Within GAM, Al5Ta (Cm, monoclinic) is found to have a unit cell volume (Z = 2) of 188.5 Å³ and a volume per atom of 15.71 Å³.
Within r²SCAN, CsMgH3 (R-3m) is found to have a unit cell volume (hexagonal axes) of 969.6 Å³ and a number of atoms in the cell of 60.
Within MACE-MPA-0 (machine-learned potential), AlCoLa2O6 (R-3, rhombohedral) is found to have a conventional cell volume (hexagonal axes) of 348.5 Å³, a number of atoms in the cell of 30 and a volume per atom of 11.62 Å³.
Within r²SCAN, Pd9MnZr2 (P4/mmm, tetragonal) is found to have a unit cell volume (12 atoms) of 187.8 Å³.
Ti4ZnN2 (R-3m) was studied in r²SCAN, where its volume of the conventional unit cell (hexagonal axes, Z = 3) equals 266.1 Å³.
CoWTaTi (F-43m, cubic) was studied in r²SCAN, where its unit cell volume equals 239.2 Å³ and its number of formula units Z equals 4.
Within vdW-DF3-opt1, Zr2Ti2BiSb (I4mm) is found to have a volume of the unit cell (Z = 2) of 248.9 Å³.
IrSr6O (P-31m, trigonal) was studied in r²SCAN, where its volume of the conventional unit cell (8 atoms) equals 322.1 Å³.
Within r2SCAN+rVV10, PtBiSb (Pca21) is found to have a cell volume V (Z = 4) of 288.7 Å³.
HgAg4Si2S7 (Cc, monoclinic) was studied in r²SCAN, where its unit-cell volume equals 1221 Å³, its number of atoms in the cell equals 56 and its volume per atom equals 21.81 Å³.
B1 chromium monocarbide was studied in SevenNet-0 (machine-learned potential), where its cell volume (8 atoms) equals 68.58 Å³ and its volume per atom equals 8.572 Å³.
In3AsSb2 (P-3m1, trigonal) was studied in PET-OMAD-S (machine-learned potential), where its volume of the unit cell (12 atoms) equals 309.2 Å³ and its volume per atom equals 25.77 Å³.